Task: estimate the r2SCAN + spin-orbit coupling result for Tl2PbCeS4 (#10).
Answer: r2SCAN gap with SOC 0.10 eV

Task: estimate the r²SCAN result for Ag3PdF7 (#8).
Answer: maximum polar LO phonon wavenumber 578 1/cm

Task: estimate the r²SCAN result for RbGe3NbO9 (#188).
Answer: Ge quadrupolar coupling magnitude 24.3 MHz, maximum germanium nuclear quadrupole resonance (NQR) frequency 4.01 MHz, main component Vzz of the EFG tensor at Nb -2.84 ×10²¹ V/m², EFG asymmetry (Nb) 0.00, Nb quadrupolar coupling magnitude 22.0 MHz and maximum niobium nuclear quadrupole resonance (NQR) frequency 3.67 MHz

Q: What does r2SCAN+rVV10 give for LaYBiAs (#160)?
A: The Drude plasma frequency is 1.69 eV, the √⟨v_F²⟩ is 5.35 ×10⁵ m/s, the ρ0λ product is 93.8 ×10⁻¹⁶ Ω m², the lowest free-carrier plasma energy is 1.61 eV, the highest plasma frequency ωp in any direction is 1.72 eV and the ρλ product along the best axis is 91.0 ×10⁻¹⁶ Ω m².

Task: estimate the r²SCAN result for Sr3YZn4 (#123).
Answer: G-modulus 22.9 GPa, elastic modulus (E) 56.2 GPa, transverse contraction ratio 0.23, D_calc 4.66 g/cm^3, bulk modulus of elasticity 34.4 GPa and universal anisotropy index A^U 0.17

Q: What does r2SCAN with HSE06 band edges give for a H interstitial (H_{i}) in KCu3Te2 (#12)?
A: The number of unpaired electrons (q = 0) is 1 and the number of unpaired electrons (q = -1) is 0.00.

Q: What does r²SCAN give for Y6CSe5 (C2/m)?
A: The interband ε2 at 3 eV is 4.2 and the interband ε2 at 5 eV is 8.2.

Task: estimate the r²SCAN result for CoGeSe (#4).
Answer: number of 4s electrons per germanium atom in filled states 1.6, VBM-referenced center of mass of the occupied Ge 4s partial DOS -8.02 eV, number of 4p electrons per germanium atom in filled states 2.6, VBM-referenced center of mass of the occupied Ge 4p partial DOS -3.15 eV, number of 3d electrons per cobalt atom in filled states 7.9 and VBM-referenced center of mass of the occupied Co 3d partial DOS -1.72 eV